Computed values

compound & space group & functional & reflectance at a wavelength of 450 nm [%] & reflectance at a wavelength of 550 nm [%] & reflectance at a wavelength of 633 nm [%] & reflectance at a wavelength of 650 nm [%] \\
\hline
Pd4Au2Zn3 & C2/m & r2SCAN & 53 & 59 & 64 & 64 \\
La5Ru2Sb & I4/mcm & r2SCAN & 51 & 54 & 53 & 54 \\
ScZrNiCu & F-43m & r2SCAN & 40 & 44 & 41 & 42 \\
ScAuIn & P63/mmc & r2SCAN & 49 & 56 & 58 & 58 \\
Sn2Sb & I4/mmm & r2SCAN+rVV10 & 85 & 82 & 79 & 78 \\
CaZr2Ir3 & P4/mmm & r2SCAN & 38 & 42 & 53 & 55 \\
Au2AlSn & P2_1/m & r2SCAN & 72 & 74 & 74 & 74 \\
SrCa2Cu9 & R-3m & r2SCAN & 54 & 59 & 69 & 72 \\
NiZn4 & I4/m & r2SCAN & 63 & 64 & 64 & 64 \\
V3FeRu4 & R-3m & r2SCAN & 63 & 61 & 61 & 61 \\
La2Ag2In3 & C2/m & r2SCAN & 51 & 58 & 59 & 59 \\
RuAl12 & Im-3 & r2SCAN & 73 & 71 & 72 & 72 \\
Zr5NbN6 & C2/m & r2SCAN & 76 & 86 & 89 & 89 \\
BaCu2Ga & Pmmn & r2SCAN & 44 & 61 & 62 & 62 \\
SrAl2 & P4/nmm & r2SCAN & 59 & 64 & 62 & 61 \\
Ca3Zn4 & Cmcm & r2SCAN & 55 & 65 & 69 & 69 \\